hexagonal CuEr3SiS7 (10-10) surface in P63, no. 173; HSE06, as a correction to r2SCAN+rVV10 (remark: 4f levels left out); HSE06 E_vac − E_VBM at the most stable surface: 6.34 eV; surface electron affinity (EA) from the HSE06 hybrid functional: 3.53 eV
Cu2CdGeTe2Se2 in C2, (100) surface; HSE06, as a correction to r2SCAN+rVV10; HSE06 E_vac − E_VBM at the most stable surface: 5.05 eV; surface electron affinity (EA) from the HSE06 hybrid functional: 4.09 eV